Calculated properties

half-Heusler yttrium palladium bismuthide, for T = 300 K
functional: r2SCAN
phonon frequency below which 50% of the heat is carried: 49 cm^-1
phonon frequency below which 90% of the heat is carried: 87 cm^-1

Ba3Ta2MoO9 (barium tantalum molybdenum oxide) (#164), for T = 300 K
functional: r2SCAN+U
phonon frequency below which 50% of the heat is carried: 71 cm^-1
phonon frequency below which 90% of the heat is carried: 265 cm^-1

terlinguaite (ClHg2O), for T = 300 K
functional: r2SCAN
phonon frequency below which 50% of the heat is carried: 23 cm^-1
phonon frequency below which 90% of the heat is carried: 106 cm^-1

lead aluminate (#40), for T = 300 K
functional: r2SCAN
phonon frequency below which 50% of the heat is carried: 124 cm^-1
phonon frequency below which 90% of the heat is carried: 448 cm^-1

ClMoO4Tb (#12), for T = 300 K
functional: r2SCAN
phonon frequency below which 50% of the heat is carried: 44 cm^-1
phonon frequency below which 90% of the heat is carried: 194 cm^-1

double perovskite LiO6OsPr2, for T = 300 K
functional: r2SCAN
phonon frequency below which 50% of the heat is carried: 51 cm^-1
phonon frequency below which 90% of the heat is carried: 125 cm^-1

Al2K2O7Sb2 (#164), for T = 300 K
functional: r2SCAN
phonon frequency below which 50% of the heat is carried: 62 cm^-1

D022 Ni3V, for T = 600 K
functional: r2SCAN
phonon frequency below which 50% of the heat is carried: 152 cm^-1
phonon frequency below which 90% of the heat is carried: 227 cm^-1

Mn5CrO8 (C2/m), at 600 K
functional: r2SCAN+U
phonon frequency below which 50% of the heat is carried: 76 cm^-1
phonon frequency below which 90% of the heat is carried: 228 cm^-1

B4CaS7 (#31), for T = 600 K
functional: r2SCAN
phonon frequency below which 50% of the heat is carried: 207 cm^-1
phonon frequency below which 90% of the heat is carried: 365 cm^-1

NiSi3P4 (I-42m), at 300 K
functional: r2SCAN
phonon frequency below which 50% of the heat is carried: 82 cm^-1
phonon frequency below which 90% of the heat is carried: 183 cm^-1

BNa2O3Rb (#59), for T = 300 K
functional: r2SCAN
phonon frequency below which 50% of the heat is carried: 56 cm^-1
phonon frequency below which 90% of the heat is carried: 204 cm^-1